- LaSeF (lanthanum fluoride selenide) (P63/mmc), La self-interstitial: r2SCAN with HSE06 band edges (remark: further charges may be stable) unpaired electrons (charge +3) 0.00, unpaired electrons (charge +2) 1
- AcSc(BO3)2 (R-3): r2SCAN meta-GGA nearest neighbours (B–O) 1.37 Å, nearest neighbours (Sc–O) 2.10 Å, nearest neighbours (Ac–O) 2.57 Å
- PbNi4O8 (P-1): r2SCAN meta-GGA bulk modulus 98 GPa
- LaYAsSe (R3m): r2SCAN+rVV10 mean interband ε2 from 800 to 2500 nm 1.4
- NaSr15Co8Nb8O48 (F-43m): r2SCAN+U volume 11.7 Å³ per atom
- Mg8Ag6In (R-3): r2SCAN meta-GGA permittivity at 633 nm (ε1) -11, permittivity at 633 nm (ε2) 12
- Ra2(NO3)(OH)3 (P-62m): r2SCAN shifted to the HSE06 gap onset of direct absorption at 1 per μm 4.88 eV, theoretical onset above band gap 0.56 eV, onset of direct absorption at 10 per μm 6.81 eV, direct absorption at 589 nm 0.00 per μm, efficiency of an ideal solar cell 0.5 μm thick by direct absorption 0.0 %
- RuIr2Co (P4/mmm): MACE-MPA-0 (machine-learned potential) bulk modulus 322 GPa
- Y3Mg3Ag2Al (P-62m): r2SCAN meta-GGA volume 23.7 Å³ per atom
- Pt2In2Sn (P-3m1): rSCAN density of states within about 0.2 eV of the Fermi level 0.302 states/eV per atom
- LaCoGa3 (I4mm): r2SCAN meta-GGA mean Bader charge (La) 1.49 e, mean Bader charge (Co) -0.48 e, mean Bader charge (Ga) -0.33 e
- La2Ni5Ga3 (Ibam): r2SCAN meta-GGA electrons per atom (filled shells, La 5d) 2.3, band centre from the Fermi level (filled shells, La 5d) -2.68 eV, electrons per atom (filled shells, La 4f) 0.2, band centre from the Fermi level (filled shells, La 4f) -1.72 eV, electrons per atom (filled shells, Ni 3d) 8.9, band centre from the Fermi level (filled shells, Ni 3d) -1.82 eV
- NbPd5 (Cmmm): r2SCAN meta-GGA states at the Fermi level per eV per atom of its element (Nb 4d) 1.14, states at the Fermi level per eV per atom of its element (Pd 4d) 0.29
- C16H17ClN2O4 (P-1): r2SCAN+rVV10 nearest neighbours (C–H) 1.08 Å, nearest neighbours (C–O) 1.21 Å, nearest neighbours (N–N) 1.33 Å, nearest neighbours (C–N) 1.35 Å, nearest neighbours (C–C) 1.38 Å, nearest neighbours (C–Cl) 1.74 Å
- SrFeO2Cl (C2/m), neutral O monovacancy (3-fold site), calculated in a cell of 30 atoms: r2SCAN meta-GGA (remark: not the ground state) mean outward shift of the defect site's first shell of neighbours 0.111 Å, largest shift of a host atom 0.155 Å
- In2O3–ZnO–SnO2–HfO2 glass (34.2 mol% In2O3, 29.5 mol% ZnO, 24.2 mol% SnO2, 12.1 mol% HfO2): r2SCAN with HSE06's shift (remark: a learned potential made the glass) refractive index at 633 nm 2.085
- PtS2 (P63mc), at 300 K: r2SCAN+rVV10 median speed (heat carriers along the worst direction) 0.66 km/s, median lifetime (heat carriers along the worst direction) 81 ps
- Mg2HgZn2Se5 (001) surface (I-4m2), top layer half a plane of Hg, then Se, from the bulk band edges: HSE06 hybrid DFT surface electron affinity 3.93 eV
- Mo (Im-3m): r2SCAN+D3 isotropic shear modulus 132 GPa, isotropic Young's modulus 342 GPa, isotropic Poisson's ratio 0.298, elastic constant C11 509 GPa, elastic constant C12 168 GPa, elastic constant C13 168 GPa [lab value: shear modulus 122.9 GPa, Young's modulus 324 GPa (wire), Poisson's ratio 0.307, C11 460 GPa (bcc, single crystal, 298 K), C12 176 GPa (bcc)]
- C13H18N2O7 (P1): r2SCAN+rVV10 elastic constant (C44) 8.7 GPa, elastic constant (C55) 12.8 GPa, elastic constant (C66) 5.7 GPa, elastic constant (C14) -0.8 GPa, elastic constant (C15) -8.5 GPa, elastic constant (C16) 0.1 GPa
- LaCu7O12 (211) surface (Im-3), top layer O, then 2 Cu (out of LaCu3) and O: r2SCAN meta-GGA work function 6.41 eV
- CsAlTe2 (C2/c): HSE06 hybrid DFT theoretical band gap 2.78 eV
- MgNiPdAl (F-43m): r2SCAN meta-GGA plasma frequency 7.29 eV, rms Fermi velocity 7.88 ×10⁵ m/s, resistivity times mean free path 7.47 ×10⁻¹⁶ Ω m²
- AgCoO2 (silver cobalt oxide) (P63/mmc), temp. 600 K: r2SCAN+U median free path (heat carriers) 35 nm, median speed (heat carriers) 4.6 km/s, median lifetime (heat carriers) 7.4 ps